Simulation summary

PbLuCuSe$_3$ (Pnma), temperature: 300; Boltzmann equation in PET-MAD, on a structure that the potential relaxed and DFT didn't; mean width of the phonons, as a share of their frequency, at 300 K by the Boltzmann equation in a learned potential 8.22 %